{"compound": "bromellite (beryllia)", "method": "HSEsol", "θD [K]": 1284, "expt.": "Debye temperature 1173 K (approximate)"}